Simulation summary

Mo (space group Im-3m)
functional: r²SCAN+rVV10
cell volume: 31.21 Å³
number of atoms in the cell: 2

silicon carbide (space group #44)
functional: GFN1-xTB (tight binding)
cell volume: 139.0 Å³
number of atoms in the cell: 12
volume per atom: 11.58 Å³

Cl2 I1 Na1 (space group #15)
functional: LDA
unit cell volume (Z = 4): 420.0 Å³

C2 Hf1 Ti1 (space group #166)
functional: r²SCAN
volume of the unit cell (hexagonal axes): 136.0 Å³
number of atoms in the cell: 12

Al1 C3 Ta4 (space group #194)
functional: BLYP
unit cell volume: 212.2 Å³
number of formula units Z: 2
volume per atom: 13.26 Å³

Gd2HfO5 (space group Cmcm)
functional: r²SCAN
volume of the unit cell (Z = 4): 512.6 Å³
volume per atom: 16.02 Å³

Au1 N1 S1 Si1 (space group #14)
functional: r²SCAN+rVV10
volume of the unit cell: 534.1 Å³
number of atoms in the cell: 32

Mn7C (space group P-1)
functional: r²SCAN
unit cell volume (Z = 8): 798.7 Å³

Cd4 S3 Te1 (space group #31)
functional: r²SCAN+rVV10
unit cell volume (16 atoms): 434.6 Å³
volume per atom: 27.16 Å³

Al1 C2 Zr1 (space group #123)
functional: PET-OMAD-S (machine-learned potential)
unit cell volume: 46.01 Å³
number of formula units Z: 1

hcp Cr (space group P63/mmc)
functional: r²SCAN
cell volume V (2 atoms): 23.16 Å³

InAl2B2As5 (space group R3m)
functional: r²SCAN
conventional cell volume (hexagonal axes, 30 atoms): 607.2 Å³
volume per atom: 20.24 Å³